First-principles data

hybrid DFT (HSE06) predicts that Ag8CuNi (space group Cmmm, no. 65) ((001) biaxial strain, ε = +1.5%) has a volume of 16.5 Å^3/atom.